YPt5Al in P4/mmm | r2SCAN meta-GGA | reflectance dip wavelength 600 nm | R at the reflectance dip 52 %
orthorhombic Ag2S in P212121 | HSE06 hybrid DFT | calculated band gap 0.08 eV; vs experiment: Ag2S (α, P21/c): band gap 0.9 eV (bulk, approximate value)